Task: estimate the r²SCAN+U result for CoSi(BO3)2 (R-3) (at 600 K).
Answer: frequency below which heat is carried (50%) 130 cm-1 and frequency below which heat is carried (90%) 414 cm-1